Simulation summary

Calculations on Bi3SbTe6 (space group R-3m) with HSE06 + SOC yield a undoped conductivity over relaxation time (a, 300 K) of 0.40 ×10¹⁸ per Ω m s, a undoped conductivity over relaxation time (a, 600 K) of 3.4 ×10¹⁸ per Ω m s, a undoped conductivity over relaxation time (a, 900 K) of 8.1 ×10¹⁸ per Ω m s, a undoped conductivity over relaxation time (c, 300 K) of 0.10 ×10¹⁸ per Ω m s, a undoped conductivity over relaxation time (c, 600 K) of 0.80 ×10¹⁸ per Ω m s and a undoped conductivity over relaxation time (c, 900 K) of 2.0 ×10¹⁸ per Ω m s.
Calculations on TaCoSi (space group Pnma) with HSE06 + SOC yield a undoped conductivity over relaxation time (a, 300 K) of 41 ×10¹⁸ per Ω m s, a undoped conductivity over relaxation time (a, 600 K) of 43 ×10¹⁸ per Ω m s, a undoped conductivity over relaxation time (a, 900 K) of 45 ×10¹⁸ per Ω m s, a undoped conductivity over relaxation time (b, 300 K) of 78 ×10¹⁸ per Ω m s, a undoped conductivity over relaxation time (b, 600 K) of 84 ×10¹⁸ per Ω m s and a undoped conductivity over relaxation time (b, 900 K) of 91 ×10¹⁸ per Ω m s.
With HSE06 + SOC, we obtain for SrIn2P2 (space group P6_3/mmc) a undoped conductivity over relaxation time (a, 600 K) of 6.8e-05 ×10¹⁸ per Ω m s, a undoped conductivity over relaxation time (a, 900 K) of 0.0045 ×10¹⁸ per Ω m s, a undoped conductivity over relaxation time (c, 600 K) of 0.00015 ×10¹⁸ per Ω m s and a undoped conductivity over relaxation time (c, 900 K) of 0.0090 ×10¹⁸ per Ω m s.
With r²SCAN + SOC, we obtain for Ag2AuPS4 (space group Fmm2) a undoped conductivity over relaxation time (900 K) of 0.0016 ×10¹⁸ per Ω m s.